DFT results

We ran HSE on FeRhCoSi [F-43m] (-1% uniaxial strain along [001]) and found that its lowest optical phonon at the zone centre (negative if imaginary) is 220.0 cm⁻¹.
We ran r²SCAN on La2FeRhO6 [R-3] and found that its largest spin moment on one atom is 3.984 μB and its median energy of the optical transitions is 4.567 eV.
When AgCdCuSiTe<sub>4</sub> [I-4, #82] is calculated with r²SCAN, the electron-phonon coupling λ with 0.1 holes per atom in r2SCAN is 0.42, the logarithmic mean energy of the phonons that couple with 0.1 holes per atom in r2SCAN is 7.7 meV, the superconducting temperature by anisotropic theory with 0.1 holes per atom in r2SCAN is 0.4 K and the superconducting temperature with 0.1 holes per atom in r2SCAN is 0.4 K.
We ran r²SCAN on the (310) surface of GaAl3As4 [P-43m] and found that its surface energy is 1.05 J/m2.
We ran r²SCAN on Pt<sub>7</sub>Sn [Fm-3m, #225] and found that its bulk modulus is 244 GPa.
When N<sub>3</sub>Na<sub>2</sub>Re [Cmc2<sub>1</sub>, #36] is calculated with r²SCAN, the electron mass (along c) is 1.4 m_e, the electron mass (along b) is 2.6 m_e and the electron mass (along a) is 24 m_e.
When F<sub>8</sub>SnSr<sub>2</sub> [Cm, #8] is calculated with r²SCAN, the electrons per atom (filled shells, Sn 5s) is 0.5, the band centre from the valence band top (filled shells, Sn 5s) is -6.05 eV, the electrons per atom (filled shells, Sn 5p) is 0.7, the band centre from the valence band top (filled shells, Sn 5p) is -3.68 eV, the electrons per atom (filled shells, F 2p) is 5.7 and the band centre from the valence band top (filled shells, F 2p) is -1.53 eV.
We ran r²SCAN+rVV10 on amorphous Hf38Ba37Zr25 oxide (remark: a learned potential made the glass) and found that its harmonic heat capacity (500 K) is 0.358 J/(g K) and its harmonic heat capacity (600 K) is 0.368 J/(g K).